WRu2In in Fm-3m was studied in HSE12s, where its unit cell volume equals 242.7 Å³ and its number of atoms in the cell equals 16.
Nb8NiRu3 in C2/m, No. 12 was studied in r2SCAN+rVV10, where its unit cell volume (24 atoms) equals 390.7 Å³ and its volume per atom equals 16.28 Å³.